{"formula": "non-crystalline Co40Fe40Y20", "xc": "DFT (r2SCAN)", "remark": "a learned potential made the glass", "vibrational entropy at 300 K [k_B per atom]": 3.96, "zero-point energy [meV/atom]": 32.4}
{"formula": "78.6Al2O3-21.4HfO2 glass (mol%)", "xc": "r2SCAN+rVV10", "remark": "a learned potential made the glass", "vibrational entropy at 300 K [k_B per atom]": 1.67, "zero-point energy [meV/atom]": 88.2}
{"formula": "62.8HfO2-30.9TiO2-6.4Y2O3 glass (mol%)", "xc": "r2SCAN+rVV10", "remark": "a learned potential made the glass", "vibrational entropy at 300 K [k_B per atom]": 2.32, "zero-point energy [meV/atom]": 69.4}
{"formula": "73.5TiO2-16.9Ta2O5-3.6Nb2O5-6BaO glass (mol%)", "xc": "r2SCAN+rVV10", "remark": "a learned potential made the glass", "vibrational entropy at 300 K [k_B per atom]": 2.25, "zero-point energy [meV/atom]": 72.8}
{"formula": "glassy SiO0.71N0.86", "xc": "r2SCAN+rVV10", "remark": "a learned potential made the glass", "vibrational entropy at 300 K [k_B per atom]": 1.35, "zero-point energy [meV/atom]": 109}
{"formula": "non-crystalline Fe83P17", "xc": "DFT (r2SCAN)", "remark": "a learned potential made the glass; some cells are partly ordered", "vibrational entropy at 300 K [k_B per atom]": 3.39, "zero-point energy [meV/atom]": 39.7}
{"formula": "amorphous Zr55Ta25Si20", "xc": "DFT (r2SCAN)", "remark": "a learned potential made the glass", "vibrational entropy at 300 K [k_B per atom]": 4.20, "zero-point energy [meV/atom]": 31.1}
{"formula": "amorphous As39Se61", "xc": "r2SCAN+rVV10", "remark": "a learned potential made the glass", "vibrational entropy at 300 K [k_B per atom]": 5.06, "zero-point energy [meV/atom]": 26.0}
{"formula": "41.8Al2O3-36.9SiO2-21.3ZrO2 glass (mol%)", "xc": "r2SCAN+rVV10", "remark": "a learned potential made the glass", "vibrational entropy at 300 K [k_B per atom]": 1.70, "zero-point energy [meV/atom]": 91.4}
{"formula": "non-crystalline Ni36Fe33Si17B14", "xc": "DFT (r2SCAN)", "remark": "a learned potential made the glass", "vibrational entropy at 300 K [k_B per atom]": 3.10, "zero-point energy [meV/atom]": 47.5}
{"formula": "amorphous In57Ga33Zn10 oxide", "xc": "r2SCAN+rVV10", "remark": "a learned potential made the glass", "vibrational entropy at 300 K [k_B per atom]": 2.61, "zero-point energy [meV/atom]": 63.4}
{"formula": "48.8Al2O3-40SiO2-11.2B2O3 glass (mol%)", "xc": "r2SCAN+rVV10", "remark": "a learned potential made the glass", "vibrational entropy at 300 K [k_B per atom]": 1.60, "zero-point energy [meV/atom]": 100}
{"formula": "53Ta2O5-47Bi2O3 glass (mol%)", "xc": "r2SCAN+rVV10", "remark": "a learned potential made the glass", "vibrational entropy at 300 K [k_B per atom]": 2.92, "zero-point energy [meV/atom]": 62.0}
{"formula": "75.8TiO2-24.2Nb2O5 glass (mol%)", "xc": "r2SCAN+rVV10", "remark": "a learned potential made the glass", "vibrational entropy at 300 K [k_B per atom]": 2.15, "zero-point energy [meV/atom]": 73.7}
{"formula": "amorphous Ge27As19Te54", "xc": "r2SCAN+rVV10", "remark": "a learned potential made the glass", "vibrational entropy at 300 K [k_B per atom]": 5.44, "zero-point energy [meV/atom]": 22.0}
{"formula": "amorphous Hf76Al14Si5Zr5 oxynitride with 33% N", "xc": "r2SCAN+rVV10", "remark": "a learned potential made the glass", "vibrational entropy at 300 K [k_B per atom]": 2.31, "zero-point energy [meV/atom]": 72.3}
{"formula": "non-crystalline W61Si39", "xc": "DFT (r2SCAN)", "remark": "a learned potential made the glass", "vibrational entropy at 300 K [k_B per atom]": 3.69, "zero-point energy [meV/atom]": 39.1}
{"formula": "amorphous Si oxynitride with 69% N", "xc": "r2SCAN+rVV10", "remark": "a learned potential made the glass", "vibrational entropy at 300 K [k_B per atom]": 1.29, "zero-point energy [meV/atom]": 110}
{"formula": "Zr0.58Hf0.42O1.217N0.522 glass", "xc": "r2SCAN+rVV10", "remark": "a learned potential made the glass", "vibrational entropy at 300 K [k_B per atom]": 2.35, "zero-point energy [meV/atom]": 68.1}
{"formula": "amorphous Ni50B30Ta20", "xc": "DFT (r2SCAN)", "remark": "a learned potential made the glass", "vibrational entropy at 300 K [k_B per atom]": 3.02, "zero-point energy [meV/atom]": 52.8}
{"formula": "Ge12Te88 glass", "xc": "r2SCAN+rVV10", "remark": "a learned potential made the glass", "vibrational entropy at 300 K [k_B per atom]": 6.06, "zero-point energy [meV/atom]": 17.6}
{"formula": "amorphous Mo79Ge21", "xc": "DFT (r2SCAN)", "remark": "a learned potential made the glass; some cells are partly ordered", "vibrational entropy at 300 K [k_B per atom]": 3.98, "zero-point energy [meV/atom]": 31.6}
{"formula": "Si34C52H14 glass (2.204 g/cc)", "xc": "r2SCAN+rVV10", "remark": "a learned potential made the glass", "vibrational entropy at 300 K [k_B per atom]": 1.103, "zero-point energy [meV/atom]": 134}
{"formula": "36.1Al2O3-29.9BaO-17.7HfO2-16.3SrO glass (mol%)", "xc": "r2SCAN+rVV10", "remark": "a learned potential made the glass", "vibrational entropy at 300 K [k_B per atom]": 2.43, "zero-point energy [meV/atom]": 73.0}